We ran DFT-r2SCAN on Ba₉Sn₃N₂ (P-3m1) and found that its L* is 74, its CIE a* is 0.00, its b* (CIELAB color) is 10 and its C* value in CIELAB color space is 10. We ran DFT-r2SCAN on Sr2Pt2In3Sn (Cm) and found that its L* is 76, its CIE a* is 2, its b* (CIELAB color) is -3 and its C* value in CIELAB color space is 3. When Zr3RuGa3Ge2 (P-62m) is calculated with DFT-r2SCAN, the L* is 75, the CIE a* is 2, the b* (CIELAB color) is 1 and the C* value in CIELAB color space is 2. We ran DFT-r2SCAN on Ti₂TaPt₅ (Ibam) and found that its L* is 77, its CIE a* is 1, its b* (CIELAB color) is -2 and its C* value in CIELAB color space is 3. We ran r2SCAN+rVV10 on BaAu₄Bi₂ (I4/mmm) and found that its L* is 78, its CIE a* is 2, its b* (CIELAB color) is -1 and its C* value in CIELAB color space is 2. We ran DFT-r2SCAN on Mg₂Ir₂In (P4/mbm) and found that its L* is 79, its CIE a* is 4, its b* (CIELAB color) is 10 and its C* value in CIELAB color space is 11. When Pd3AgBi (P21/m) is calculated with DFT-r2SCAN, the L* is 81, the CIE a* is 1, the b* (CIELAB color) is 7 and the C* value in CIELAB color space is 7. We ran DFT-r2SCAN on Rh₁₄CuZn (P4/mmm) and found that its L* is 91, its CIE a* is 1, its b* (CIELAB color) is 3 and its C* value in CIELAB color space is 4. We ran DFT-r2SCAN on Sr₂AlIrO₆ (Fm-3m) and found that its L* is 41, its CIE a* is -7, its b* (CIELAB color) is -9 and its C* value in CIELAB color space is 12. When PdPtSn₂ (P2₁/m) is calculated with DFT-r2SCAN, the L* is 83, the CIE a* is 3, the b* (CIELAB color) is 4 and the C* value in CIELAB color space is 5. We ran r2SCAN+rVV10 on In₃SnSe₄ (I4/mmm) and found that its L* is 64, its CIE a* is 2, its b* (CIELAB color) is -15 and its C* value in CIELAB color space is 15. When Hf₂NbFe (P4/mmm) is calculated with DFT-r2SCAN, the L* is 79, the CIE a* is 2, the b* (CIELAB color) is 7 and the C* value in CIELAB color space is 7. We ran DFT-r2SCAN on MgRuGa₂ (Cmcm) and found that its L* is 77, its CIE a* is 2, its b* (CIELAB color) is 9 and its C* value in CIELAB color space is 9. We ran DFT-r2SCAN on FeNi2ZnN (P4/mmm) and found that its L* is 70, its CIE a* is 3, its b* (CIELAB color) is 5 and its C* value in CIELAB color space is 6. We ran DFT-r2SCAN on Mn5Ru3 (Cmmm) and found that its L* is 83, its CIE a* is 0.00, its b* (CIELAB color) is -1 and its C* value in CIELAB color space is 1. We ran r2SCAN+rVV10 on Rb₂Hg₂Bi (Immm) and found that its L* is 75, its CIE a* is -3, its b* (CIELAB color) is 8 and its C* value in CIELAB color space is 9. When FeRh₅Ga₂ (I4/mmm) is calculated with DFT-r2SCAN, the L* is 84, the CIE a* is -1, the b* (CIELAB color) is -1 and the C* value in CIELAB color space is 1. We ran DFT-r2SCAN on ZrW₁₄Mo (Cmmm) and found that its L* is 80, its CIE a* is 1, its b* (CIELAB color) is 2 and its C* value in CIELAB color space is 2. When neodymium diselenide (P4/nmm) is calculated with DFT-r2SCAN, the L* is 57, the CIE a* is 23, the b* (CIELAB color) is 10 and the C* value in CIELAB color space is 25. When BiPtInO₆ (P4₂nm) is calculated with DFT-r2SCAN, the L* is 59, the CIE a* is 2, the b* (CIELAB color) is -2 and the C* value in CIELAB color space is 3. When CeAu2In (Fm-3m) is calculated with DFT-r2SCAN, the L* is 79, the CIE a* is -3, the b* (CIELAB color) is 13 and the C* value in CIELAB color space is 14. We ran DFT-r2SCAN on Y₂ScP₃ (I4/mmm) and found that its L* is 68, its CIE a* is 1, its b* (CIELAB color) is 2 and its C* value in CIELAB color space is 2. When Sr₈P₅Se (I-4) is calculated with r2SCAN+rVV10, the L* is 56, the CIE a* is 0.00, the b* (CIELAB color) is -15 and the C* value in CIELAB color space is 15. We ran DFT-r2SCAN on Ti₈Pt₃Ag (P4/mmm) and found that its L* is 83, its CIE a* is -1, its b* (CIELAB color) is 5 and its C* value in CIELAB color space is 5. We ran DFT-r2SCAN on ScNbFe₂ (Fm-3m) and found that its L* is 80, its CIE a* is 1, its b* (CIELAB color) is 2 and its C* value in CIELAB color space is 3. When MgCu4As2 (P42/mnm) is calculated with DFT-r2SCAN, the L* is 79, the CIE a* is -7, the b* (CIELAB color) is 0.00 and the C* value in CIELAB color space is 7. When Pd6Ga2B (Fm-3m) is calculated with DFT-r2SCAN, the L* is 85, the CIE a* is -1, the b* (CIELAB color) is 11 and the C* value in CIELAB color space is 11. We ran DFT-r2SCAN on LaNiSb₂ (P4/nmm) and found that its L* is 74, its CIE a* is -6, its b* (CIELAB color) is 7 and its C* value in CIELAB color space is 9. When ScZr₂Al₂ (P4/mbm) is calculated with DFT-r2SCAN, the L* is 71, the CIE a* is 1, the b* (CIELAB color) is 4 and the C* value in CIELAB color space is 4. When Mg₂AgAu₄Zn (P4/mmm) is calculated with DFT-r2SCAN, the L* is 92, the CIE a* is -1, the b* (CIELAB color) is 0.00 and the C* value in CIELAB color space is 1. When ZrAl2Si (Cmcm) is calculated with DFT-r2SCAN, the L* is 84, the CIE a* is 0.00, the b* (CIELAB color) is 3 and the C* value in CIELAB color space is 3. We ran DFT-r2SCAN on Fe₆AlSi (P4/mmm) and found that its L* is 78, its CIE a* is 1 and its C* value in CIELAB color space is 1.